r²SCAN gives YSbTe$_{4}$ (Pm, monoclinic) a plasma frequency for light polarized along a of 5.86 eV, a Drude plasma frequency for E ∥ b of 5.73 eV, an ω$_{p}$,c of 0.28 eV and a largest minus smallest plasma energy calculated with r2SCAN of 5.71 eV.

r2SCAN+rVV10 predicts that SnBi$_{3}$Sb$_{6}$ (P1, triclinic) has a plasma frequency for light polarized along a of 3.19 eV, a Drude plasma frequency for E ∥ b of 4.18 eV, an ω$_{p}$,c of 3.69 eV and a maximum plasma frequency over all directions of 4.32 eV.